formula, space group, theory, formation energy from the elements [eV/atom]
monoclinic YIn2Te2S2, Cm, PET-OMAD-S (machine-learned potential), -0.82
monoclinic Ti2SnSe6, C2/m, rev-vdW-DF2, -0.83